According to SevenNet-l3i5 (machine-learned potential), Cu2AgSn in Fm-3m, cubic has a cell volume V of 259.1 Å³ and a number of atoms in the cell of 16.

At the WC level, SrRh2Se6 in P-31m, trigonal shows a cell volume V (9 atoms) of 213.1 Å³.